Calculated properties

1. VMnAs2 (Pmc21): DFT-r2SCAN formation energy -0.5 eV/atom
2. KTlCdBr6 (No. 149): r2SCAN+rVV10 conduction-band effective mass 0.69 m0
3. MgGa2SiN4 (I-42m), Al on Mg's site: r2SCAN with HSE06 band edges (+/0) CTL above the VBM 4.15 eV, (+/0) CTL below the CBM 0.05 eV
4. Ba2PtUS6 (I4/m): DFT-HSE06 calculated band gap 1.8 eV